[PBE0] uvarovite (Ca₃Cr₂Si₃O₁₂): isotropic shear modulus = 96.4 GPa, orientation-averaged Young's modulus = 241 GPa, orientation-averaged Poisson's ratio = 0.249, stiffness matrix element C11 = 310 GPa, stiffness matrix element C12 = 85.3 GPa, stiffness matrix element C13 = 85.3 GPa [observed: shear modulus = 92 GPa (uvarovite garnet), C11 = 304 GPa (uvarovite, garnet, single crystal, 298 K), C12 = 91 GPa (uvarovite, garnet, single crystal, 298 K)]
[r2SCANh] EuB₆ in Pm3̄m: isotropic shear modulus = 118 GPa, orientation-averaged Young's modulus = 284 GPa, orientation-averaged Poisson's ratio = 0.198, stiffness matrix element C11 = 454 GPa, stiffness matrix element C12 = 8.6 GPa, stiffness matrix element C13 = 8.6 GPa [observed: C11 = 415 GPa (single crystal, 200 K, ultrasonic), C12 = 42 GPa (single crystal, 200 K, ultrasonic)]